DFT results

tetragonal lanthanum platinum gallium germanide La2Pt4GaGe3 (space group P-4m2) by r2SCAN meta-GGA => Ge 4p contribution to N(E_F) in states per eV per Ge atom 0.40
tetragonal V-Mo-Pt compound V2MoPt (space group P4/mmm) by r2SCAN meta-GGA => V 3d contribution to N(E_F) in states per eV per V atom 1.23, Mo 4d contribution to N(E_F) in states per eV per Mo atom 0.25, Pt 5d contribution to N(E_F) in states per eV per Pt atom 0.42
LaAg2 (space group Imma) by r2SCAN meta-GGA => La 5d contribution to N(E_F) in states per eV per La atom 1.44, La 4f contribution to N(E_F) in states per eV per La atom 0.16, Ag 4d contribution to N(E_F) in states per eV per Ag atom 0.043
orthorhombic V-Zn-Al compound V6ZnAl (space group Amm2) by r2SCAN meta-GGA => V 3d contribution to N(E_F) in states per eV per V atom 0.78, Zn 3d contribution to N(E_F) in states per eV per Zn atom 0.029, Al 3p contribution to N(E_F) in states per eV per Al atom 0.26